First-principles data

CuNi9O10 (space group P-1, No. 2), at 600 K by r2SCAN+U => frequency at 50% cumulative lattice thermal conductivity for 100 nm grains 114 cm^-1, frequency at 90% cumulative lattice thermal conductivity for 100 nm grains 249 cm^-1
Hg4TeSe2S (space group I-42m), holes by r2SCAN with spin–orbit coupling (remark: The undoped crystal's own electrons and holes change the coefficient by 10 μV/K or more up to 10¹⁹ per cm³ at 300 K, up to 10²⁰ at 600 K and up to 10²⁰ at 900 K, and the second set's often at heavier doping and lower temperature too. Those values, of which some even have their sign reversed, hang on the gap, and on giving electrons and holes the same relaxation time. r2SCAN usually makes a gap too narrow. HSE06 gives these bands a gap of 0.03 eV) => maximum power factor divided by relaxation time at 300 K 7.5 ×10¹⁰ W/(m K² s), maximum power factor divided by relaxation time at 600 K 25 ×10¹⁰ W/(m K² s), maximum power factor divided by relaxation time at 900 K 47 ×10¹⁰ W/(m K² s)
C11H8O3 (space group C2/c, No. 15) by r2SCAN+rVV10 => energy above the hull (EAH) 318 meV/atom, cohesive energy of the solid 5.24 eV/atom, volumetric mass density 1.48 g/cm3
SrN2O6 (110) (Pa-3) on Sr2Ta2O7 (010) (Cmcm) by r2SCAN+rVV10 => work of separation W_sep 0.503 J/m2, shortest interatomic distance across the interface 2.48 Å, interfacial dipole 0.123 eV
Sc2Pt4Al3 (space group Cmce, No. 64) by DFT (r2SCAN) => density of states at the Fermi energy 0.41 per eV per atom
Hf2MnCu (space group Fm-3m, No. 225) by DFT (r2SCAN) => mean Hf Bader volume 14.6 Å³, mean Mn Bader volume 18.4 Å³, mean Cu Bader volume 16.5 Å³
Ca2InSi (space group P2_1/m, No. 11) by DFT (r2SCAN) => CIELAB lightness 73, CIELAB a* 2, CIELAB b* 1, C*ab 2
Ir(SO4)2 (space group C2/m) by r2SCAN+rVV10 => minimum S–O interatomic distance 1.41 Å, minimum Ir–O interatomic distance 1.97 Å
Tl5NpO6 (space group C2/m, No. 12) by DFT (r2SCAN) => heat of formation -1.50 eV/atom
La2ZrN2S2 (space group I4/mmm, No. 139) by DFT (r2SCAN) => C11 257 GPa, C12 97.9 GPa, C13 48.6 GPa, C33 184 GPa, C44 46.5 GPa, C66 100 GPa
CsRbK2CuAs2 (space group R3m, No. 160) by MACE-MPA-0 (machine-learned potential) => mean atomic volume 40.5 A^3/atom
Ca3Au4Zn2In2 (space group P-3m1, No. 164) by DFT (r2SCAN) => worst-axis ρ0λ 32.9 ×10⁻¹⁶ Ω m²
ordered Ta0.5Nb0.5Al (space group P4/mmm, No. 123) by DFT (r2SCAN) => imaginary part of the dielectric constant due to interband transitions at 0.5 eV 95, imaginary part of the dielectric constant due to interband transitions at 0.75 eV 64, imaginary part of the dielectric constant due to interband transitions at 1 eV 41, imaginary part of the dielectric constant due to interband transitions at 1.25 eV 28, imaginary part of the dielectric constant due to interband transitions at 1.5 eV 22, imaginary part of the dielectric constant due to interband transitions at 2 eV 18
Zr2NbIn (space group P4/mmm, No. 123) by DFT (r2SCAN) => imaginary part of the dielectric constant due to interband transitions at 0.5 eV 50, imaginary part of the dielectric constant due to interband transitions at 0.75 eV 35, imaginary part of the dielectric constant due to interband transitions at 1 eV 30, imaginary part of the dielectric constant due to interband transitions at 1.25 eV 20, imaginary part of the dielectric constant due to interband transitions at 1.5 eV 19, imaginary part of the dielectric constant due to interband transitions at 2 eV 17
TiNi4Ge (space group C2/m, No. 12) by DFT (r2SCAN) => bare Drude plasma energy 3.75 eV, smallest principal value of unscreened ħω_p 3.27 eV, energy of the lowest plasmon mode 16.50 eV, αs (opaque sample) 43 %, daylight transmittance of a 10 nm film 20 %, width of the energy range where the principal components of Re ε differ in sign 0.00 eV
YNiB2 (space group Amm2, No. 38) by PET-OMat-S (machine-learned potential) => mean atomic volume 13.6 A^3/atom